DFT results

crystal & space group & case & functional & remark & result \\
\hline
CdCu2SiTeS3 & Cm & holes in the valence band & HSE06 + spin-orbit coupling & - & highest power factor over relaxation time (300 K) 16 ×10¹⁰ W/(m K² s); highest power factor over relaxation time (600 K) 38 ×10¹⁰ W/(m K² s); highest power factor over relaxation time (900 K) 57 ×10¹⁰ W/(m K² s) \\
PdMgLa2O6 & P21/c & holes in the valence band & r2SCAN + spin-orbit coupling & - & highest power factor over relaxation time (300 K) 12 ×10¹⁰ W/(m K² s); highest power factor over relaxation time (600 K) 17 ×10¹⁰ W/(m K² s); highest power factor over relaxation time (900 K) 17 ×10¹⁰ W/(m K² s) \\
LaY2ScSe6 & R3 & holes & HSE06 + spin-orbit coupling & - & highest power factor over relaxation time (300 K) 5.5 ×10¹⁰ W/(m K² s); highest power factor over relaxation time (600 K) 16 ×10¹⁰ W/(m K² s); highest power factor over relaxation time (900 K) 24 ×10¹⁰ W/(m K² s) \\
Zn2CdMgTe4 & I-42m & electron transport & r2SCAN + spin-orbit coupling & - & highest power factor over relaxation time (with a coefficient of at least 100 microvolt per K, 300 K) 1.5 ×10¹⁰ W/(m K² s); highest power factor over relaxation time (with a coefficient of at least 100 microvolt per K, 600 K) 5.4 ×10¹⁰ W/(m K² s) \\
Ga2TeSe2 & Cc & electron transport & HSE06 + spin-orbit coupling & - & highest power factor over relaxation time (with a coefficient of at least 100 microvolt per K, 300 K) 5.0 ×10¹⁰ W/(m K² s) \\
MgIn2Se2S2 & R-3m & electrons & r2SCAN + spin-orbit coupling & - & highest power factor over relaxation time (300 K) 1.7 ×10¹⁰ W/(m K² s); highest power factor over relaxation time (600 K) 4.6 ×10¹⁰ W/(m K² s); highest power factor over relaxation time (900 K) 8.1 ×10¹⁰ W/(m K² s) \\
GaAgSeS & I212121 & electron transport & r2SCAN + spin-orbit coupling & - & highest power factor over relaxation time (300 K) 1.5 ×10¹⁰ W/(m K² s); highest power factor over relaxation time (600 K) 4.1 ×10¹⁰ W/(m K² s); highest power factor over relaxation time (900 K) 7.3 ×10¹⁰ W/(m K² s) \\
GaAuSe2 & P42/m & electron transport & HSE06 + spin-orbit coupling & - & highest power factor over relaxation time (with a coefficient of at least 100 microvolt per K, 300 K) 4.3 ×10¹⁰ W/(m K² s); highest power factor over relaxation time (with a coefficient of at least 100 microvolt per K, 600 K) 17 ×10¹⁰ W/(m K² s) \\
olivine-type YNaGeO4 & - & electron transport & HSE06 + spin-orbit coupling & - & highest power factor over relaxation time (300 K) 2.8 ×10¹⁰ W/(m K² s); highest power factor over relaxation time (600 K) 7.8 ×10¹⁰ W/(m K² s); highest power factor over relaxation time (900 K) 14 ×10¹⁰ W/(m K² s) \\
Ca3SrS4 & Cmmm & holes in the valence band & HSE06 + spin-orbit coupling & - & highest power factor over relaxation time (300 K) 8.9 ×10¹⁰ W/(m K² s); highest power factor over relaxation time (600 K) 30 ×10¹⁰ W/(m K² s); highest power factor over relaxation time (900 K) 52 ×10¹⁰ W/(m K² s) \\
TaKB2O6 & Pmn21 & electron transport & r2SCAN + spin-orbit coupling & - & highest power factor over relaxation time (300 K) 7.5 ×10¹⁰ W/(m K² s); highest power factor over relaxation time (600 K) 21 ×10¹⁰ W/(m K² s); highest power factor over relaxation time (900 K) 37 ×10¹⁰ W/(m K² s) \\
half-Heusler SnRhTa & - & electron transport & r2SCAN + spin-orbit coupling & The undoped crystal's own electrons and holes change the coefficient by 10 μV/K or more up to 10¹⁸ per cm³ at 900 K, and the second set's often at heavier doping and lower temperature too. Those values hang on the gap, and on giving electrons and holes the same relaxation time. HSE06 gives these bands a gap of 1.45 eV & highest power factor over relaxation time (300 K) 7.8 ×10¹⁰ W/(m K² s); highest power factor over relaxation time (600 K) 19 ×10¹⁰ W/(m K² s); highest power factor over relaxation time (900 K) 37 ×10¹⁰ W/(m K² s) \\